Computed values

Task: estimate the r2SCAN+rVV10 result for SrAg₂Sb₂ (space group P4/nmm).
Answer: energy above the hull (EAH) 31 meV per atom, cohesive energy Ec 3.27 eV per atom, electronic DOS g(EF) 0.25 per eV per atom, bare Sommerfeld coefficient 2.95 mJ/(mol K²), ρ 7.06 g cm⁻³ and E_form (SOC) -0.490 eV per atom